Formula; Symmetry; Theory; Result
tetragonal tungstic oxide; P-42_1m; SCAN; unit-cell volume (16 atoms) 222.9 Å³
rhombohedral KBa3TaO6; R-3c; r²SCAN; "unit cell volume (hexagonal axes) 1148 Å³; number of formula units Z 6; volume per atom 17.40 Å³"
chalcopyrite copper indium disulfide; I-42d; r²SCAN; "unit cell volume 339.4 Å³; number of atoms in the cell 16"
Ca4Pd6Ge7; Im-3m; r²SCAN; volume of the unit cell (Z = 2) 652.5 Å³
rhombohedral Na2CeTeO6; R-3; r²SCAN; "volume of the conventional unit cell (hexagonal axes) 395.7 Å³; number of formula units Z 3"
rhombohedral Bi2LaAlO6; R3; MACE-MPA-0 (machine-learned potential); volume of the unit cell (hexagonal axes, 30 atoms) 443.5 Å³
triclinic PdTe6Br2; P-1; rev-vdW-DF2; unit cell volume (9 atoms) 271.1 Å³
SrZn(AsO4)(OH); P212121; r²SCAN; unit-cell volume (Z = 4) 428.4 Å³
monoclinic PtCo2Pd5; Pm; GGA-PBEsol; "volume of the unit cell 109.8 Å³; number of atoms in the cell 8"
WSnS3Se; Imm2; MACE-MPA-0 (machine-learned potential); "conventional cell volume 551.1 Å³; number of atoms in the cell 24"
PdTiF6; P312; r²SCAN; volume of the conventional unit cell (Z = 1) 103.8 Å³
tetragonal MgCdS2; P-4m2; r2SCAN+rVV10; "unit cell volume 94.88 Å³; number of atoms in the cell 4; volume per atom 23.72 Å³"
Ba2SnAs2; Cmc21; MACE-MPA-0 (machine-learned potential); volume of the conventional unit cell (20 atoms) 677.0 Å³
rhombohedral FrRb2Ag3P2; R-3m; GGA-PBEsol; unit cell volume (hexagonal axes, 24 atoms) 685.9 Å³
rhombohedral Sr3Lu4O9; R3; r²SCAN; unit cell volume (hexagonal axes, Z = 3) 735.4 Å³
monoclinic La2SnTe; C2/c; r2SCAN+rVV10; "cell volume 1116 Å³; number of formula units Z 8"
orthorhombic NiBi3; Pnma; r2SCAN+rVV10; conventional cell volume (Z = 4) 417.9 Å³
monoclinic HgZn2S3; Cc; r2SCAN+rVV10; unit cell volume (Z = 4) 508.3 Å³
orthorhombic Zr2Ag; Cmmm; GGA-PBEsol; unit cell volume (12 atoms) 240.3 Å³
triclinic Al2In4As5P; P1; GGA-PBE; "cell volume 321.5 Å³; number of atoms in the cell 12"
Sc5Ga2N7; C2/m; GGA-PBEsol; unit cell volume (28 atoms) 301.0 Å³
GaAlP2; R3m; GGA-PBE; "cell volume (hexagonal axes) 250.3 Å³; number of formula units Z 3"
Al3Te2Se2; C2/m; HSE; "conventional cell volume 327.2 Å³; number of atoms in the cell 14"
monoclinic CrVF8; P2_1/c; r2SCAN+U; unit-cell volume (40 atoms) 541.2 Å³
rhombohedral MgHgF2; R-3m; PET-MAD-S 1.6 (machine-learned potential); "cell volume V (hexagonal axes) 209.5 Å³; number of formula units Z 3; volume per atom 17.46 Å³"
tetragonal LaCuSb2O7Cl; P4/mmm; GGA-PBEsol; "unit cell volume (Z = 1) 177.5 Å³; volume per atom 14.80 Å³"
SnGe2SiO8; Cmm2; rigid-ion Morse (force field); "conventional cell volume 233.5 Å³; number of formula units Z 2"
tetragonal Li2TlAsS4; I-42m; MS-PBEl; volume of the conventional unit cell (Z = 2) 377.3 Å³
rhombohedral Sc2Y2GaSb5; R-3m; r²SCAN; unit-cell volume (hexagonal axes, 30 atoms) 813.6 Å³
RuNiPd4; Amm2; PET-OMat-S (machine-learned potential); unit cell volume (Z = 2) 172.6 Å³
Heusler YCu2In; -; r²SCAN; "unit cell volume (16 atoms) 287.0 Å³; volume per atom 17.94 Å³"
orthorhombic Sr2Ag4In5; Fmmm; r²SCAN; "unit cell volume 1122 Å³; number of formula units Z 4"